Simulation summary

| Compound | Symmetry | Functional | Result |
|---|---|---|---|
| AuSbTe | P3m1 | DFT-PBEsol | logarithmic average phonon frequency ω_log 8.6 meV; clean-limit London penetration depth 40 nm; clean-limit coherence length 440 nm; Fermi-surface variation of the superconducting energy gap Δ 54 %; electron–phonon coupling constant times mean square phonon energy 63 meV² |
| cuprostibite (Cu₂Sb) | - | DFT-PBEsol | logarithmic average phonon frequency ω_log 11.7 meV; electron–phonon coupling constant times mean square phonon energy 61 meV² |
| Y₂ON | I4₁/amd | DFT-PBEsol | logarithmic average phonon frequency ω_log 34.8 meV; clean-limit London penetration depth 40 nm; clean-limit coherence length 1881 nm; electron–phonon coupling constant times mean square phonon energy 605 meV² |
| AcAu₂ | P6/mmm | DFT-PBEsol | logarithmic average phonon frequency ω_log 6.0 meV; clean-limit London penetration depth 44 nm; clean-limit coherence length 3131 nm; electron–phonon coupling constant times mean square phonon energy 26 meV² |
| LiC | Cmcm | DFT-PBEsol | logarithmic average phonon frequency ω_log 54.1 meV; clean-limit London penetration depth 38 nm; clean-limit coherence length 89 nm; Fermi-surface variation of the superconducting energy gap Δ 81 %; electron–phonon coupling constant times mean square phonon energy 2340 meV² |
| theta-CuGa₂ | - | DFT-PBEsol | logarithmic average phonon frequency ω_log 13.4 meV; clean-limit London penetration depth 29 nm; clean-limit coherence length 9912 nm; electron–phonon coupling constant times mean square phonon energy 97 meV² |
| ScRhBi | F4̄3m | DFT-PBEsol | logarithmic average phonon frequency ω_log 13.8 meV; clean-limit London penetration depth 55 nm; clean-limit coherence length 865 nm; electron–phonon coupling constant times mean square phonon energy 123 meV² |
| MgAl2 | Immm | DFT-PBEsol | logarithmic average phonon frequency ω_log 20.1 meV; clean-limit London penetration depth 24 nm; clean-limit coherence length 928 nm; Fermi-surface variation of the superconducting energy gap Δ 37 %; electron–phonon coupling constant times mean square phonon energy 276 meV² |
| LiZr₃P₄ | Pm3̄m | DFT-PBEsol | logarithmic average phonon frequency ω_log 21.7 meV; clean-limit London penetration depth 53 nm; clean-limit coherence length 1067 nm; Fermi-surface variation of the superconducting energy gap Δ 116 %; electron–phonon coupling constant times mean square phonon energy 309 meV² |
| Th₂Ge | I4/mcm | DFT-PBEsol | logarithmic average phonon frequency ω_log 10.3 meV; electron–phonon coupling constant times mean square phonon energy 42 meV² |
| AcRhH₃ | Pm3̄m | DFT-PBEsol | logarithmic average phonon frequency ω_log 22.6 meV; clean-limit London penetration depth 43 nm; clean-limit coherence length 216 nm; Fermi-surface variation of the superconducting energy gap Δ 50 %; electron–phonon coupling constant times mean square phonon energy 1901 meV² |
| V₃Re₃OsSi | R3̄m | DFT-PBEsol | logarithmic average phonon frequency ω_log 22.1 meV; electron–phonon coupling constant times mean square phonon energy 170 meV² |
| ScBeSi | P4/nmm | DFT-PBEsol | logarithmic average phonon frequency ω_log 26.0 meV; clean-limit London penetration depth 58 nm; clean-limit coherence length 718 nm; electron–phonon coupling constant times mean square phonon energy 471 meV² |
| TiPd₂Pt | I4/mmm | DFT-PBEsol | logarithmic average phonon frequency ω_log 16.5 meV; electron–phonon coupling constant times mean square phonon energy 45 meV² |
| BaAuSn3 | P4/nmm | DFT-PBEsol | logarithmic average phonon frequency ω_log 6.9 meV; clean-limit London penetration depth 56 nm; clean-limit coherence length 6736 nm; electron–phonon coupling constant times mean square phonon energy 34 meV² |
| ThRhP | I4₁md | DFT-PBEsol | logarithmic average phonon frequency ω_log 10.4 meV; clean-limit London penetration depth 85 nm; clean-limit coherence length 53 nm; Fermi-surface variation of the superconducting energy gap Δ 62 %; electron–phonon coupling constant times mean square phonon energy 167 meV² |